crystal & symmetry & functional & result \\
\hline
AlSb & P4₂/mnm & r2SCAN+rVV10 & cell volume V (Z = 4) 245.3 Å³ \\
NiAs-type ZrTe & - & BEEF-vdW & cell volume (4 atoms) 97.09 Å³ \\
BiSrO₂I & Cmcm & DFT-HSE06 & cell volume (20 atoms) 466.8 Å³ \\
AuThSi & P6̄m2 & DFT-r2SCAN & unit cell volume 66.84 Å³; number of formula units Z 1; volume per atom 22.28 Å³ \\